DFT results

- A15 Cr3Ge, rhodium dissolved at low concentration: r2SCAN (remark: it replaces Cr; with a chemical potential of 0.0 eV for the replaced atom) heat of solution from its element -0.51 eV
- W2C (tungsten carbide) in P-31m, gold dissolved at low concentration: r2SCAN (remark: it replaces W; with a chemical potential of 0.0 eV for the replaced atom) heat of solution from its element 2.61 eV
- Y-Ag-Al compound Y3Ag2Al7 in R-3m, ruthenium dissolved at low concentration: r2SCAN (remark: it replaces Al; with a chemical potential of -0.44 eV for the replaced atom) heat of solution from its element -0.86 eV
- Sc-Mg-In compound Sc3Mg2In in P-3m1, copper dissolved at low concentration: r2SCAN (remark: it replaces Mg; with a chemical potential of -0.01 eV for the replaced atom) heat of solution from its element -0.09 eV
- PbOsO3 (lead osmium oxide) in Fd-3m, cobalt dissolved at low concentration: r2SCAN (remark: it replaces Os; with a chemical potential of 0.0 eV for the replaced atom) heat of solution from its element -0.96 eV
- ZrCoGa in P-62m, dilute Bi solute: r2SCAN (remark: it replaces Ga; with a chemical potential of -0.96 eV for the replaced atom) heat of solution from its element 0.15 eV
- BaAg2Sn2 in I4/mmm, dilute Sc solute: r2SCAN (remark: it replaces Ag; with a chemical potential of -0.04 eV for the replaced atom) heat of solution from its element -0.54 eV
- Mg-Pd compound Mg5Pd2 in P63/mmc, manganese dissolved at low concentration: r2SCAN (remark: it replaces Mg; with a chemical potential of -0.11 eV for the replaced atom) heat of solution from its element 0.20 eV
- Fe-Pd compound FePd2 in I4/mmm, aluminum dissolved at low concentration: r2SCAN (remark: it replaces Fe; with a chemical potential of -0.19 eV for the replaced atom) heat of solution from its element -2.01 eV
- Au in Fm-3m, tin dissolved at low concentration: r2SCAN (remark: it replaces Au) heat of solution from its element 0.09 eV, heat of solution at saturation 0.35 eV, change of volume 5.1 Å³ per solute atom, strongest binding with a neighbouring vacancy 0.18 eV
- Ca-Ag compound Ca3Ag8 in Im-3m, silicon dissolved at low concentration: r2SCAN (remark: it replaces Ag; with a chemical potential of -0.1 eV for the replaced atom) heat of solution from its element -0.13 eV
- Sc5Si3 (scandium silicide) in P63/mcm, copper dissolved at low concentration: r2SCAN (remark: it replaces Si; with a chemical potential of -2.16 eV for the replaced atom) heat of solution from its element -0.11 eV
- cubic ZrN, dilute Hf on the Zr site (Hf_Zr): r2SCAN (remark: with a chemical potential of -2.72 eV for the replaced atom) heat of solution from its element -2.66 eV
- NiPdSi2 (nickel palladium silicide) in P21/m, molybdenum dissolved at low concentration: r2SCAN (remark: it replaces Ni; with a chemical potential of -0.87 eV for the replaced atom) heat of solution from its element 0.02 eV
- L21 Co2FeAl, silicon dissolved at low concentration: r2SCAN (remark: it replaces Al; with a chemical potential of -1.12 eV for the replaced atom) heat of solution from its element -1.51 eV
- HfMn6Ge6 (hafnium manganese germanide) in P6/mmm, zirconium dissolved at low concentration: r2SCAN (remark: it replaces Hf; with a chemical potential of -1.59 eV for the replaced atom) heat of solution from its element -1.91 eV